First-principles data

Ba$_{6}$NSe$_{2}$I$_{3}$ (No. 12) / r²SCAN+rVV10 / D(E$_{F}$): 0.45 per eV per atom
Ga$_{6}$Ag$_{2}$Sr (No. 71) / r²SCAN / D(E$_{F}$): 0.32 per eV per atom
ZrFe4B2 (P42/mnm) / r²SCAN / D(E$_{F}$): 0.52 per eV per atom
Al$_{2}$Nb$_{2}$Ti (No. 127) / r²SCAN / D(E$_{F}$): 0.69 per eV per atom
ZnCuSb$_{2}$ (No. 38) / r²SCAN / D(E$_{F}$): 0.29 per eV per atom
La2Pd4Ga3Al (P-4m2) / r²SCAN / D(E$_{F}$): 0.68 per eV per atom
MnCrTa$_{4}$ (No. 123) / r²SCAN / D(E$_{F}$): 0.63 per eV per atom
BiMg$_{3}$N (No. 12) / r²SCAN / D(E$_{F}$): 0.19 per eV per atom